Computed values

Nb₂WMo₆ (C2/m) by r2SCAN meta-GGA -> interband imaginary permittivity ε″ at 3 eV 21, interband imaginary permittivity ε″ at 5 eV 22
Pr₂ErIn₃Te₆ (C2/m) by r²SCAN+rVV10 -> V/N 34.5 A^3/atom
K2ZrGe2O7 (C2/c) by r2SCAN meta-GGA -> electron effective mass along the a axis 0.44 m₀, electron effective mass m_e* along the b direction 0.49 m₀, electron effective mass perpendicular to the ab plane 0.68 m₀
La₄P₃S (Cmmm) by r²SCAN+rVV10 -> modulus of elasticity in shear 48.5 GPa, Young modulus 121 GPa, Poisson's coefficient ν 0.25, crystallographic density D_x 5.22 g/cm^3, bulk modulus 80.9 GPa, universal anisotropy index A^U 0.87
Nb₁₃Rh₃ (Amm2), platinum replacing rhodium (next to 11 Nb and 3 Rh), 1 in 6 by r2SCAN meta-GGA -> D(E) averaged from about 0.4 eV below to about 0.4 eV above E_F 0.806 states/eV per atom
CaZrSiGeO7 (P1) by DFT (PBEsol) -> V/N 12.9 A^3/atom
La₂AgP₂O (C2/m), chlorine replacing oxygen, in the growth that favours it most by r²SCAN with HSE06 band edges (remark: further charges may be stable) -> formation energy in the 0 charge state with the Fermi level at the valence band maximum 2.16 eV
Nb2VMo8 (P1) by r2SCAN meta-GGA -> Nb 4d projected DOS at the Fermi level (states/eV per Nb atom) 0.39, V 3d projected DOS at the Fermi level (states/eV per V atom) 0.68, Mo 4d projected DOS at the Fermi level (states/eV per Mo atom) 0.39
rhombohedral TiF3 (R-3c) by B3LYP -> theoretical energy gap 2.59 eV
Cs₂HgZn₂Se₄ (C2/m) by r²SCAN+rVV10 -> conduction-band effective mass 0.33 m₀
Pb₆SiO₈ (P6₃mc) by r2SCAN meta-GGA -> V/N 20.0 A^3/atom
NiSnS (P2₁3) by r2SCAN meta-GGA -> density of states at the Fermi level with spin-orbit coupling 0.10 per eV per atom
LiEuCo₄P₄ (P4/mmm) by r2SCAN meta-GGA -> net magnetic moment μ 0.82 μ_B/atom
Dy₅Mo₂O₁₂ (C2) by r²SCAN+U -> ΔH_f -3.38 eV/atom
CdTe by r²SCAN+rVV10 -> avg. on-site spring constant k of Cd 76 N/m, avg. on-site spring constant k of Te 105 N/m
SrCaSe₆ (P4̄), on the lattice of SrCaS6 by HISS+SOC -> theoretical lowest direct bandgap 2.394 eV